HSE06 gives indium selenide (InSe) (#59) a theoretical fundamental gap including spin–orbit effects of 0.00 eV. In the lab, InSe (layered) shows a band gap of 1.29 eV (indirect).

r2SCAN gives the Ra-Ga compound RaGa₂ (#191) a theoretical fundamental gap including spin–orbit effects of 0.00 eV.

r2SCAN predicts that the Sr-Ag-Au-Al compound Sr₂AgAu₃Al₄ (#115) has a theoretical fundamental gap including spin–orbit effects of 0.00 eV.

r2SCAN+rVV10 gives Ag₂Sb₃Te₃Se₂ (#139) a theoretical fundamental gap including spin–orbit effects of 0.00 eV.

HSE06 predicts that Sr₈As₃PBr₄ (#166) has a theoretical fundamental gap including spin–orbit effects of 2.02 eV.

HSE06 gives sodium lithium tin selenide (NaLiSn₂Se₄) (#42) a theoretical fundamental gap including spin–orbit effects of 0.00 eV.

r2SCANh predicts that Ge₂₄PN₃₁ (#160) has a theoretical fundamental gap including spin–orbit effects of 2.31 eV, a ρ of 6.52 g cm⁻³ and an energy relative to competing phases of 192 meV/atom.

r2SCAN predicts that Zr3TiC2Sb2 (P3m1) has a theoretical fundamental gap including spin–orbit effects of 0.00 eV.

HSE06 gives barium calcium zirconium oxide (Ba₄CaZr₅O₁₅) (#121) a theoretical fundamental gap including spin–orbit effects of 4.83 eV.

r2SCAN gives the Ba-Ag-Ga-Sn compound BaAgGaSn₂ (#119) a theoretical fundamental gap including spin–orbit effects of 0.00 eV.

r2SCAN gives AmNi₂GeP (#107) a theoretical fundamental gap including spin–orbit effects of 0.00 eV.

r2SCAN predicts that the Y-Ag-Sn compound Y₂Ag₂Sn (#127) has a theoretical fundamental gap including spin–orbit effects of 0.00 eV.

r2SCAN gives CeU3Pu2N6 (C2/m) a theoretical fundamental gap including spin–orbit effects of 0.00 eV.

HSE06 predicts that a random mixed crystal of CuInₓSc₁₋ₓO₂ (x = 0.5) (#166) has a theoretical fundamental gap including spin–orbit effects of 2.64 eV, a theoretical minimum direct band gap over the sampled k-points of 4.09 eV and a theoretical band gap bowing parameter of 0.97 eV.

r2SCAN predicts that CuIrAsO₆ (#163) has a theoretical fundamental gap including spin–orbit effects of 0.00 eV.

r2SCANh predicts that Cu16Mo7O28(SeO4) (I222) has a theoretical fundamental gap including spin–orbit effects of 2.33 eV, a ρ of 4.66 g cm⁻³ and an energy relative to competing phases of 114 meV/atom.